DFT results

formula, space group, system, method, remark, result
Ba3(VO)2(PO4)4, P-1, "point defect Va_Ba, site 2i at 0.42 0.79 0.41", r2SCAN with HSE06 band edges, further charges may be stable, unpaired electron number in the q = +2 state 2; unpaired electron number in the q = -1 state 1; unpaired electron number in the q = -2 state 0.00
Rb2ScCuP2, P-4m2, -, HSE06, -, computed direct band gap 2.05 eV; computed band gap in the presence of spin-orbit coupling 2.02 eV
Ti2TcO6 (titanium technetium oxide), P2/m, -, HSE06, -, computed direct band gap 2.32 eV
TlZrS2Cl, P21/m, -, r2SCAN+rVV10 shifted to the HSE06 gap, -, refractive index at 589 nm nearly normal to the ab plane 2.66; refractive index for 589 nm light polarised at an angle of 4° to the a-axis 2.90; refractive index along the b axis at 589 nm 3.11
(100) Bi2OSe2 surface, P4/nmm, "Bi2OSe2-terminated, with Bi2OSe2 beneath", r2SCAN+rVV10, -, energy of the lowest unoccupied surface state below the CBM 0.30 eV; direction-averaged surface stress (tensile positive) 0.4 N/m
Li4Sr3P4 (lithium strontium phosphide), Immm, -, r2SCAN, -, average net Bader charge per Li atom 0.86 e; average net Bader charge per Sr atom 1.39 e; average net Bader charge per P atom -1.90 e
Sc2RuAu, Pm-3m, -, PBEsol, doubtful, total-energy difference E − E(ordered Fm-3m) -50.69 meV atom⁻¹
CaZr4N5, I4/m, -, r2SCAN, -, magnetization M 0.00 μ_B/atom
CaScAu2Si2 (calcium scandium gold silicide), P-6m2, -, r2SCAN, -, C11 208 GPa; C12 78.4 GPa; C13 51.6 GPa; C33 93.6 GPa; C44 53.4 GPa
Ba2CrNpS6 (barium chromium neptunium sulfide), C2/m, -, r2SCAN, -, Ba 5p orbital occupancy per atom 6.0; centroid of the occupied Ba 5p PDOS (E_VBM = 0) -12.37 eV; Cr 3d orbital occupancy per atom 4.7; centroid of the occupied Cr 3d PDOS (E_VBM = 0) -2.39 eV; Np 6d orbital occupancy per atom 2.8; Np 5f orbital occupancy per atom 4.0
Ba3Al2Te6, C2/c, -, r2SCAN+rVV10, -, Al–Te nearest-neighbor distance 2.58 Å; Ba–Te nearest-neighbor distance 3.46 Å
LaYO2Te, I4mm, holes, r2SCAN + SOC, -, peak relaxation-time-normalized power factor at 300 K 47 ×10¹⁰ W/(m K² s); peak relaxation-time-normalized power factor at 600 K 93 ×10¹⁰ W/(m K² s); peak relaxation-time-normalized power factor at 900 K 130 ×10¹⁰ W/(m K² s)